DFT results

Task: estimate the DFT-r2SCAN result for Sr2CeRhO6 (No. 14).
Answer: net magnetization 0.10 μB/atom

Q: What does DFT-r2SCAN give for CdBe4Te5 (I-4)?
A: The net magnetization is 0.00 μB/atom.

Task: estimate the DFT-r2SCAN result for a (1 0 0)-oriented Cs2ReFBr5 surface (No. 107) (14.9 Å thin film) (remark: not the ground state).
Answer: net magnetization 0.33 μB/atom

Task: estimate the DFT-r2SCAN result for RbCrGeS3 (P21/m).
Answer: net magnetization 0.50 μB/atom